When Nb7O8 (Cmmm, No. 65) is calculated with DFT-r2SCAN, the shear modulus is 124 GPa and the Young's modulus is 316 GPa.

When NbCu3Po4 (P-43m, No. 215) is calculated with r2SCAN+rVV10, the density is 8.44 g/cm³ and the cohesive energy is 3.69 eV/atom.